First-principles data

Compound & Space group & System & Functional & Remark & Result \\
\hline
Ca2SbAs2 & P4/mbm & - & HSE & - & calculated E$_{gap}$ 0.00 eV \\
Nb$_{3}$V$_{3}$C$_{2}$N$_{4}$ & No. 156 & - & MACE-MPA-0 (machine-learned potential) & - & c$_{44}$ 96.66 GPa; Poisson's ratio from the Hill-averaged bulk and shear moduli 0.376; polycrystalline longitudinal sound velocity 7.220 km s⁻¹; transverse sound velocity v$_{t}$ of the polycrystalline aggregate 3.218 km s⁻¹; elastic Debye temperature θ$_{D}$ 502.6 K \\
Be$_{2}$TeSe & No. 122 & at 600 K & r²SCAN & - & frequency below which phonons contribute 50% of κ$_{L}$ 69 1/cm; frequency below which phonons contribute 90% of κ$_{L}$ 145 1/cm \\
LaYO$_{3}$ & No. 164 & +2% uniaxial strain along [0001], other dimensions held & HSE & - & calculated E$_{gap}$ 5.53 eV \\
RbCuC$_{2}$ & No. 123 & - & GGA-PBEsol & doubtful & hole effective mass (harmonic mean over directions) 0.976 mₑ \\
Ag$_{2}$HgGeS$_{3}$Te & No. 8 & - & r2SCAN+D3(BJ) & - & average volume per atom 24.4 Å³ per atom \\
Lu3GaO6 & Cmc21 & at 12 GPa & HSE & - & calculated lowest direct bandgap 5.459 eV \\
Hf$_{5}$In(110) & No. 123 & 4.4 Å film & MS-B86bl & doubtful: it includes the strain energy of another functional's geometry & surface energy 1.48 J m-2 \\
Ta$_{2}$WMo$_{8}$(100) & No. 12 & 15.5 Å film & HSE & - & calculated E$_{gap}$ 0.00 eV \\
V$_{6}$GeC$_{3}$ & No. 11 & - & r2SCAN, from the optical spectrum & - & conduction-electron plasma energy 2.75 eV \\
PbVO$_{3}$Cl & No. 62 & - & r2SCAN+rVV10 & - & mean atoms-in-molecules (AIM) charge on Pb 1.47 e; mean atoms-in-molecules (AIM) charge on V 2.28 e; mean atoms-in-molecules (AIM) charge on O -1.03 e; mean atoms-in-molecules (AIM) charge on Cl -0.65 e \\
MgNiGeO$_{4}$ & No. 74 & - & r2SCAN+U shifted to the HSE06 gap & - & long-wavelength refractive index 1.85; electronic dielectric constant 3.43; RI at 589 nm 1.88; static electronic birefringence 0.023; birefringence at 589 nm 0.024; ν$_{d}$ 44 \\